BeLa<sub>2</sub>P<sub>2</sub>Te in P-6m2, No. 187
functional: optB88-vdW
unit-cell volume (Z = 1): 192.4 Å³

LaMg<sub>2</sub>H<sub>7</sub> in P4<sub>1</sub>2<sub>1</sub>2, No. 92
functional: DFT-r2SCAN
cell volume V (40 atoms): 382.8 Å³

ferroelectric orthorhombic HfO<sub>2</sub>
functional: MACE-MPA-0 (machine-learned potential)
unit cell volume (12 atoms): 134.9 Å³

TiCrCo2 in P4/mmm
functional: DFT-r2SCAN
conventional cell volume (Z = 1): 49.64 Å³

Ge-II
functional: DFT-PBEsol
cell volume: 73.52 Å³
number of atoms in the cell: 4

C15 CeAl<sub>2</sub>
functional: vdW-DF2
conventional cell volume (24 atoms): 536.2 Å³

Heusler LiPd<sub>2</sub>Ge
functional: AM05
unit cell volume: 214.9 Å³
number of formula units Z: 4
volume per atom: 13.43 Å³

YZn<sub>2</sub>SbO<sub>6</sub> in R3, No. 146
functional: optB88-vdW
unit cell volume (hexagonal axes, Z = 3): 369.6 Å³
volume per atom: 12.32 Å³

Sc<sub>2</sub>TaTi<sub>3</sub>Fe<sub>6</sub> in I4mm, No. 107
functional: DFT-r2SCAN
unit cell volume (24 atoms): 326.4 Å³
volume per atom: 13.60 Å³

Al<sub>2</sub>InB<sub>3</sub>N<sub>6</sub> in Cm, No. 8
functional: MACE-MPA-0 (machine-learned potential)
unit cell volume: 242.5 Å³
number of formula units Z: 2
volume per atom: 10.10 Å³

Ni<sub>2</sub>O<sub>3</sub> in R-3c, No. 167
functional: DFT-r2SCAN
unit cell volume (hexagonal axes): 267.0 Å³
number of formula units Z: 6

Ge2ZrHfO6 in Pmm2
functional: DFT-r2SCAN
volume of the unit cell: 137.9 Å³
number of formula units Z: 1

L12 PdCu<sub>3</sub> in Pm-3m, No. 221
functional: HSE12s
unit-cell volume: 51.61 Å³
number of formula units Z: 1

Nb3Mo2N5 in C2/m
functional: DFT-PBE
unit-cell volume (Z = 2): 212.1 Å³

FeGa<sub>3</sub> in P4<sub>2</sub>/mnm, No. 136
functional: DFT-r2SCAN
cell volume: 248.3 Å³
number of atoms in the cell: 16

ThNi3 in P63/mmc
functional: r²SCAN+rVV10
volume of the conventional unit cell: 120.1 Å³
number of formula units Z: 2
volume per atom: 15.01 Å³

B<sub>3</sub>NAs<sub>2</sub> in P3m1, No. 156
functional: PET-OMAD-S (machine-learned potential)
volume of the unit cell: 133.0 Å³
number of formula units Z: 2

In<sub>3</sub>AlN<sub>2</sub>P<sub>2</sub> in Cmm2, No. 35
functional: DFT-PBEsol
unit-cell volume: 300.7 Å³
number of formula units Z: 2

ordered Ga<sub>1.5</sub>In<sub>1.5</sub>N<sub>2</sub>As in Cm, No. 8
functional: DFT-PBE
volume of the unit cell: 420.3 Å³
number of atoms in the cell: 24

Y<sub>3</sub>As<sub>2</sub>PO<sub>12</sub> in C222, No. 21
functional: DFT-r2SCAN
unit cell volume: 794.1 Å³
number of atoms in the cell: 36

Au<sub>4</sub>SrAs<sub>2</sub> in R-3m, No. 166
functional: r²SCAN+SOC
volume of the conventional unit cell (hexagonal axes): 439.8 Å³
number of formula units Z: 3

Ho<sub>3</sub>NiSi<sub>2</sub> in Pnma, No. 62
functional: DFT-r2SCAN
cell volume V (Z = 4): 510.7 Å³

HfTiSi<sub>2</sub> in C2, No. 5
functional: OFR2
cell volume V: 125.9 Å³
number of formula units Z: 2

Ti2S in P63/mmc
functional: DFT-r2SCAN
volume of the unit cell (6 atoms): 96.35 Å³

Rb2BaPo2 in P-3m1
functional: DFT-r2SCAN
unit cell volume: 250.5 Å³
number of atoms in the cell: 5

Cu2HgGeS2Te2 in Fmm2
functional: DFT-HSE06
cell volume (Z = 4): 781.6 Å³

CoPt<sub>9</sub>Ga<sub>2</sub> in P4/mmm, No. 123
functional: DFT-r2SCAN
volume of the unit cell (Z = 1): 177.6 Å³
volume per atom: 14.80 Å³

MgCu<sub>2</sub>S<sub>2</sub> in R-3m, No. 166
functional: DFT-r2SCAN
unit-cell volume (hexagonal axes, 15 atoms): 236.1 Å³
volume per atom: 15.74 Å³

Fe4BiAs in Imma
functional: DFT-r2SCAN
unit cell volume (Z = 4): 386.2 Å³
volume per atom: 16.09 Å³

monoclinic N<sub>2</sub>O<sub>4</sub>
functional: optB86b-vdW
conventional cell volume: 157.2 Å³
number of atoms in the cell: 12
volume per atom: 13.10 Å³

AlIn3Ga4O12 in P-3m1
functional: MACE-MPA-0 (machine-learned potential)
unit cell volume: 230.2 Å³
number of atoms in the cell: 20

MnFeNiGa in F-43m, No. 216
functional: DFT-r2SCAN
unit-cell volume: 187.3 Å³
number of formula units Z: 4